| Compound | Symmetry | Functional | Result |
|---|---|---|---|
| CdZn4SSe4 | Imm2 | DFT-PBE | volume of the conventional unit cell (20 atoms) 480.6 Å³; volume per atom 24.03 Å³ |
| niobium(IV) sulfide (NbS2) | R-3m | DFT (LDA) | cell volume (hexagonal axes) 166.6 Å³; number of atoms in the cell 9 |
| BaSrHf2O6 | Pmm2 | DFT-PBE | cell volume 145.9 Å³; number of atoms in the cell 10 |
| PtCo3Al4 | P4/mmm | SevenNet-l3i5 (machine-learned potential) | cell volume V 98.67 Å³; number of atoms in the cell 8; volume per atom 12.33 Å³ |